iron copper germanide Fe2CuGe2 (space group Pmma), (011)-oriented surface
functional: r2SCAN
work function: 4.80 eV

cuprite Cu2O, vacancy-magnesium pair (Vac_O–Mg_Cu)
functional: HSE06
remark: shallow levels aren't counted
lowest stable charge: -1 e

Cs2USe2Br2 (space group I4/mmm)
functional: r2SCAN+rVV10
mean electron mass: 2.10 electron masses

Sc2Ru5SiB2 (space group P4/mbm)
functional: r2SCAN
mean Bader charge (Sc): 1.58 e
mean Bader charge (Ru): -0.56 e
mean Bader charge (Si): 0.34 e
mean Bader charge (B): -0.35 e

ordered Ba0.25Ca0.75Se (space group Cmmm)
functional: HSE06
calculated smallest direct gap: 2.891 eV

LiZr2RhIrCuSn2 (space group R3m)
functional: r2SCAN+rVV10
volume: 16.7 Å³ per atom

TiIrAl3 intermetallic (space group P3m1)
functional: PBEsol
lowest optical phonon at the zone centre (negative if imaginary): 124.4 cm⁻¹

scandium nickel silicide Sc2Ni6Si (space group P-3m1)
functional: r2SCAN
width of hyperbolic range: 0.00 eV
mean interband ε2 from 800 to 2500 nm: 45

ScPd4Ga intermetallic (space group C2/m)
functional: r2SCAN
interband ε2 (0.5 eV): 28
interband ε2 (0.75 eV): 44
interband ε2 (1 eV): 36
interband ε2 (1.25 eV): 28
interband ε2 (1.5 eV): 21
interband ε2 (2 eV): 18

BaSiSe3 (space group C2/m)
functional: PET-MAD-S 1.6 (machine-learned potential)
bulk modulus: 27 GPa

In4AsSe3 (space group Pm-3m)
functional: r2SCAN
density: 6.55 g/cm³
energy above competing phases: 118 meV/atom
cohesive energy: 2.99 eV/atom
states at Fermi level: 0.35 per eV per atom

HfSTe (space group P2/m), sheet, 4 layers thick
functional: r2SCAN+rVV10
cleavage energy: 0.32 J/m²

MoTeSe (space group R3m)
functional: r2SCAN+rVV10 and r2SCAN
elastic constant (C11): 155 GPa
elastic constant (C12): 38.5 GPa
elastic constant (C13): 15.3 GPa
elastic constant (C33): 43.0 GPa
elastic constant (C44): 14.7 GPa
elastic constant (C14): 3.5 GPa

YZrAs (space group P4/nmm)
functional: PET-MAD-S 1.6 (machine-learned potential)
lowest optical phonon at the zone centre (negative if imaginary): 109.8 cm⁻¹

GdScO3 (100)/SrTiO3 (110) stack
functional: r2SCAN+rVV10
work of separation: 2.88 J/m²
shortest distance across: 1.98 Å
interface dipole: -0.270 eV

YRhPdAu intermetallic (space group Pmmm)
functional: r2SCAN
field gradient Vzz (Y): -1.02 ×10²¹ V/m²
field gradient's asymmetry (Y): 0.21
field gradient Vzz (Rh): -6.12 ×10²¹ V/m²
field gradient's asymmetry (Rh): 0.20
field gradient Vzz (Pd): -8.61 ×10²¹ V/m²
field gradient's asymmetry (Pd): 0.11

Ge3S2Se (space group P2_1/m), phosphorus-for-sulfur substitution (site 2 of 2), 1 of 8 replaced
functional: rVV10
substitution energy: 1.44 eV

calcium hafnium titanium oxide CaHfTi2O7 (space group P-1), vacant titanium site, Wyckoff position 2i (0.08, 0.48, 0.25)
functional: HSE06
transition level above valence band (+4/+3): 0.67 eV
transition level below conduction band (+4/+3): 3.97 eV
transition level above valence band (-1/-4): 1.87 eV
transition level below conduction band (-1/-4): 2.77 eV

strontium silver fluoride SrAgF5 (space group C2/c)
functional: r2SCAN
field gradient Vzz (Ag): 8.41 ×10²¹ V/m²
field gradient's asymmetry (Ag): 0.70
field gradient Vzz (Sr): 4.66 ×10²¹ V/m²
field gradient's asymmetry (Sr): 0.15
quadrupole coupling size (Sr): 34.4 MHz
highest NQR line (Sr): 5.71 MHz

lithium platinum hydride Li2PtH6 (space group Fm-3m), native platinum interstitial, at the chemical potentials of the host's decomposition phases
functional: r2SCAN with HSE06 band edges
remark: further charges may be stable
formation energy with Fermi level at valence band top (charge -2): 9.01 eV

a-C52H14Si34 (ρ = 2.204 g/cm³)
functional: r2SCAN+rVV10
remark: a learned potential made the glass
harmonic heat capacity (500 K): 1.14 J/(g K)
harmonic heat capacity (600 K): 1.23 J/(g K)

MgGeSb2 (space group I-42d)
functional: r2SCAN and r2SCAN+rVV10
highest polar longitudinal frequency: 275 cm-1

TiC (100)/AgI (100) interface
functional: r2SCAN+rVV10 with HSE06 band edges
remark: this method failed a lab check: a barrier's change between two metals on one substrate
electron barrier: 1.64 eV
hole barrier: 0.636 eV

La2Rh5Ga2Sn (space group P4/mbm)
functional: r2SCAN
unscreened plasma energy of free electrons: 3.21 eV
least unscreened plasma energy over polarisations: 2.33 eV
lowest plasmon: 12.17 eV
sunlight absorbed by an opaque piece: 47 %
daylight through a 10 nm film: 26 %
width of hyperbolic range: 0.00 eV

SnSi7 (space group R3)
functional: r2SCAN
remark: without LO-TO splitting
top optical phonon: 472 cm⁻¹

MgHfAs2 (space group R-3m)
functional: r2SCAN
volume: 20.4 Å³ per atom

zircon-type EuVO4
functional: r2SCAN
mean electron mass: 19.00 electron masses

Au (100)/RbF (100) interface, coincidence cell 2
functional: r2SCAN+rVV10 with HSE06 band edges
remark: this method failed a lab check: a barrier's change between two metals on one substrate
electron barrier: 4.17 eV
hole barrier: 3.57 eV

lithium rhenium chloride LiReCl6 (space group C2/m)
functional: r2SCAN+rVV10
field gradient Vzz (Li): -0.06 ×10²¹ V/m²
field gradient's asymmetry (Li): 0.81
quadrupole coupling size (Li): 0.058 MHz
highest NQR line (Li): 0.032 MHz
field gradient Vzz (Re): -22.1 ×10²¹ V/m²
field gradient's asymmetry (Re): 0.42

Sc3BBi (space group Pm-3m)
functional: r2SCAN
bulk modulus: 82 GPa

chalcopyrite CdGeP2, (001)-oriented surface, top layer a half layer of P, then CdGe, from the bulk band edges
functional: r2SCAN
surface electron affinity: 4.23 eV
experiment: CdGeP2 (chalcopyrite, I-42d): surface electron affinity 3.98 eV

Gd3ONTe2 (space group Pnma)
functional: r2SCAN
quadrupole coupling size (N): 0.715 MHz
highest NQR line (N): 0.572 MHz